When TiRu4Al3 (I4/mmm) is calculated with DFT-r2SCAN, the energy above hull (E_hull) is 0.0 meV per atom, the E_coh is 5.87 eV/atom, the Fermi-level density of states is 0.80 per eV per atom, the bare Sommerfeld coefficient is 15.12 mJ/(mol K²) and the ρ is 8.16 g/cc.
We ran DFT-r2SCAN on C2OTi3 (C2/m, #12) and found that its energy above hull (E_hull) is 0.0 meV per atom, its E_coh is 7.02 eV/atom, its Fermi-level density of states is 0.36 per eV per atom, its bare Sommerfeld coefficient is 5.10 mJ/(mol K²) and its ρ is 5.07 g/cc.
When La4InAl3 (R-3m) is calculated with DFT-r2SCAN, the energy above hull (E_hull) is 76 meV per atom, the E_coh is 4.05 eV/atom, the Fermi-level density of states is 0.31 per eV per atom, the bare Sommerfeld coefficient is 5.92 mJ/(mol K²) and the ρ is 5.46 g/cc.
When IrRuY2Zn (Imm2, #44) is calculated with DFT-r2SCAN, the energy above hull (E_hull) is 4 meV per atom, the E_coh is 5.23 eV/atom, the Fermi-level density of states is 0.59 per eV per atom, the bare Sommerfeld coefficient is 6.95 mJ/(mol K²), the ρ is 8.95 g/cc and the heat of formation with spin-orbit effects included is -0.600 eV/atom.
When CeMgZn2 (Fm-3m, #225) is calculated with DFT-r2SCAN, the energy above hull (E_hull) is 0.0 meV per atom, the E_coh is 2.46 eV/atom, the Fermi-level density of states is 0.70 per eV per atom, the bare Sommerfeld coefficient is 6.64 mJ/(mol K²) and the ρ is 5.81 g/cc. In experiments on it, the Sommerfeld coefficient is 18 mJ/(mol K²) (polycrystal, antiferromagnetic Kondo-lattice compound, fit includes magnon T^3 term, specific heat).
When Na2LiAs2 (C2/m) is calculated with DFT-r2SCAN, the energy above hull (E_hull) is 39 meV per atom, the E_coh is 2.46 eV/atom, the Fermi-level density of states is 0.33 per eV per atom, the bare Sommerfeld coefficient is 3.85 mJ/(mol K²) and the ρ is 3.13 g/cc.
When Ba2F2NiTe2 (P-4m2, #115) is calculated with DFT-r2SCAN, the energy above hull (E_hull) is 65 meV per atom, the E_coh is 4.54 eV/atom, the Fermi-level density of states is 0.42 per eV per atom, the bare Sommerfeld coefficient is 7.00 mJ/(mol K²), the ρ is 5.95 g/cc and the heat of formation with spin-orbit effects included is -2.392 eV/atom.
We ran DFT-r2SCAN on Ga2Pd3Sr2 (C2/m, #12) and found that its energy above hull (E_hull) is 84 meV per atom, its E_coh is 3.75 eV/atom, its Fermi-level density of states is 0.45 per eV per atom, its bare Sommerfeld coefficient is 7.35 mJ/(mol K²) and its ρ is 6.85 g/cc.
When Ag2AlSc8 (C2/m, #12) is calculated with DFT-r2SCAN, the energy above hull (E_hull) is 75 meV per atom, the E_coh is 3.92 eV/atom, the Fermi-level density of states is 1.21 per eV per atom, the bare Sommerfeld coefficient is 31.5 mJ/(mol K²) and the ρ is 4.12 g/cc.
When Ir9Nb2Ti (P4/mmm, #123) is calculated with DFT-r2SCAN, the energy above hull (E_hull) is 0.0 meV per atom, the E_coh is 7.53 eV/atom, the Fermi-level density of states is 0.42 per eV per atom, the bare Sommerfeld coefficient is 11.8 mJ/(mol K²), the ρ is 18.56 g/cc and the heat of formation with spin-orbit effects included is -0.713 eV/atom.
We ran DFT-r2SCAN on FeMoNiPt (I-4m2, #119) and found that its energy above hull (E_hull) is 110 meV per atom, its E_coh is 5.28 eV/atom, its Fermi-level density of states is 0.72 per eV per atom, its bare Sommerfeld coefficient is 6.76 mJ/(mol K²), its ρ is 12.72 g/cc and its heat of formation with spin-orbit effects included is -0.118 eV/atom.
We ran DFT-r2SCAN on InRh3Y2 (P-3m1, #164) and found that its energy above hull (E_hull) is 14 meV per atom, its E_coh is 5.31 eV/atom, its Fermi-level density of states is 0.33 per eV per atom, its bare Sommerfeld coefficient is 4.62 mJ/(mol K²) and its ρ is 8.94 g/cc.
We ran DFT-r2SCAN on La3Ir2Ga9 (Immm) and found that its energy above hull (E_hull) is 100 meV per atom, its E_coh is 4.35 eV/atom, its Fermi-level density of states is 0.42 per eV per atom, its bare Sommerfeld coefficient is 14.0 mJ/(mol K²), its ρ is 8.74 g/cc and its heat of formation with spin-orbit effects included is -0.665 eV/atom.
When ordered WTe1.5Se0.5 (Pm, #6) is calculated with r²SCAN+rVV10, the energy above hull (E_hull) is 17 meV per atom, the E_coh is 4.72 eV/atom, the Fermi-level density of states is 0.17 per eV per atom, the bare Sommerfeld coefficient is 1.20 mJ/(mol K²), the ρ is 9.00 g/cc and the heat of formation with spin-orbit effects included is -0.204 eV/atom.
We ran DFT-r2SCAN on Cr3Na3NbS8 (R-3m, #166) and found that its energy above hull (E_hull) is 47 meV per atom, its E_coh is 4.13 eV/atom, its Fermi-level density of states is 0.18 per eV per atom, its bare Sommerfeld coefficient is 6.3 mJ/(mol K²) and its ρ is 3.35 g/cc.
We ran DFT-r2SCAN on Fr2PbTl2 (C2/c, #15) and found that its energy above hull (E_hull) is 30 meV per atom, its Fermi-level density of states is 0.25 per eV per atom, its bare Sommerfeld coefficient is 2.95 mJ/(mol K²), its ρ is 7.41 g/cc and its heat of formation with spin-orbit effects included is -0.249 eV/atom.
When Cs2CuF12Ni3 (R-3m, #166) is calculated with r²SCAN+U, the energy above hull (E_hull) is 0.0 meV per atom, the Fermi-level density of states is 0.03 per eV per atom, the bare Sommerfeld coefficient is 1.1 mJ/(mol K²) and the ρ is 4.63 g/cc.
We ran DFT-r2SCAN on Ru2ScZr (Fm-3m, #225) and found that its energy above hull (E_hull) is 0.0 meV per atom, its E_coh is 6.28 eV/atom, its Fermi-level density of states is 0.39 per eV per atom, its bare Sommerfeld coefficient is 3.72 mJ/(mol K²) and its ρ is 8.39 g/cc.
We ran DFT-r2SCAN on Ga3NiPt12 (P4/mmm, #123) and found that its energy above hull (E_hull) is 36 meV per atom, its E_coh is 5.43 eV/atom, its Fermi-level density of states is 0.91 per eV per atom, its bare Sommerfeld coefficient is 34.2 mJ/(mol K²), its ρ is 18.3 g/cc and its heat of formation with spin-orbit effects included is -0.327 eV/atom.
We ran DFT-r2SCAN on Pt2Sc2Si (C2/c, #15) and found that its energy above hull (E_hull) is 90 meV per atom, its E_coh is 6.02 eV/atom, its Fermi-level density of states is 0.43 per eV per atom, its bare Sommerfeld coefficient is 5.05 mJ/(mol K²), its ρ is 9.73 g/cc and its heat of formation with spin-orbit effects included is -1.187 eV/atom.
When Hg2Li3O6Pt (C2/m, #12) is calculated with DFT-r2SCAN, the energy above hull (E_hull) is 116 meV per atom, the E_coh is 3.41 eV/atom, the Fermi-level density of states is 0.34 per eV per atom, the bare Sommerfeld coefficient is 9.6 mJ/(mol K²), the ρ is 8.54 g/cc and the heat of formation with spin-orbit effects included is -1.048 eV/atom.
We ran r²SCAN+rVV10 on PuRb2Se4Th (P2/m, #10) and found that its energy above hull (E_hull) is 24 meV per atom, its E_coh is 4.64 eV/atom, its Fermi-level density of states is 0.33 per eV per atom, its bare Sommerfeld coefficient is 6.32 mJ/(mol K²), its ρ is 6.24 g/cc and its heat of formation with spin-orbit effects included is -1.802 eV/atom.
We ran DFT-r2SCAN on As4HfNi3PdTiZr (Pm, #6) and found that its energy above hull (E_hull) is 31 meV per atom, its E_coh is 5.01 eV/atom, its Fermi-level density of states is 0.12 per eV per atom, its bare Sommerfeld coefficient is 3.2 mJ/(mol K²), its ρ is 8.50 g/cc and its heat of formation with spin-orbit effects included is -0.803 eV/atom.
We ran DFT-r2SCAN on CaMgAg4 (C2/m) and found that its energy above hull (E_hull) is 77 meV per atom, its E_coh is 2.69 eV/atom, its Fermi-level density of states is 0.36 per eV per atom, its bare Sommerfeld coefficient is 5.04 mJ/(mol K²) and its ρ is 6.89 g/cc.
When Sr2Ni3IrGe4 (P-4m2) is calculated with DFT-r2SCAN, the energy above hull (E_hull) is 38 meV per atom, the E_coh is 4.55 eV/atom, the Fermi-level density of states is 0.48 per eV per atom, the bare Sommerfeld coefficient is 11.3 mJ/(mol K²), the ρ is 7.90 g/cc and the heat of formation with spin-orbit effects included is -0.529 eV/atom.
When Au8Ni2Zn (C2/m, #12) is calculated with DFT-r2SCAN, the energy above hull (E_hull) is 64 meV per atom, the E_coh is 3.46 eV/atom, the Fermi-level density of states is 0.45 per eV per atom, the bare Sommerfeld coefficient is 11.7 mJ/(mol K²), the ρ is 16.64 g/cc and the heat of formation with spin-orbit effects included is -0.003 eV/atom.
We ran DFT-r2SCAN on AuCuNi (Cmcm, #63) and found that its energy above hull (E_hull) is 87 meV per atom, its E_coh is 3.94 eV/atom, its Fermi-level density of states is 0.58 per eV per atom, its bare Sommerfeld coefficient is 4.08 mJ/(mol K²), its ρ is 13.42 g/cc and its heat of formation with spin-orbit effects included is 0.034 eV/atom.
When Hf4GaSnN2 (P-6m2) is calculated with DFT-r2SCAN, the energy above hull (E_hull) is 77 meV per atom, the E_coh is 6.29 eV/atom, the Fermi-level density of states is 0.36 per eV per atom, the bare Sommerfeld coefficient is 6.80 mJ/(mol K²), the ρ is 12.09 g/cc and the heat of formation with spin-orbit effects included is -1.147 eV/atom.
When Fe2GePd6 (Fmmm, #69) is calculated with DFT-r2SCAN, the energy above hull (E_hull) is 40 meV per atom, the E_coh is 4.44 eV/atom, the Fermi-level density of states is 0.46 per eV per atom, the bare Sommerfeld coefficient is 9.72 mJ/(mol K²) and the ρ is 10.5 g/cc.
We ran r²SCAN+U on AmHfO6SrTi (F-43m, #216) and found that its energy above hull (E_hull) is 54 meV per atom, its Fermi-level density of states is 0.07 per eV per atom, its bare Sommerfeld coefficient is 1.5 mJ/(mol K²), its ρ is 8.38 g/cc and its heat of formation with spin-orbit effects included is -3.475 eV/atom.
When Be15Cu8Ta6 (Fm-3m, #225) is calculated with DFT-r2SCAN, the energy above hull (E_hull) is 0.0 meV per atom, the E_coh is 4.92 eV/atom, the Fermi-level density of states is 0.19 per eV per atom, the bare Sommerfeld coefficient is 13.1 mJ/(mol K²), the ρ is 9.22 g/cc and the heat of formation with spin-orbit effects included is -0.233 eV/atom.
We ran DFT-r2SCAN on Mg2RhSc (Cmcm, #63) and found that its energy above hull (E_hull) is 99 meV per atom, its E_coh is 3.66 eV/atom, its Fermi-level density of states is 0.55 per eV per atom, its bare Sommerfeld coefficient is 5.24 mJ/(mol K²) and its ρ is 4.16 g/cc.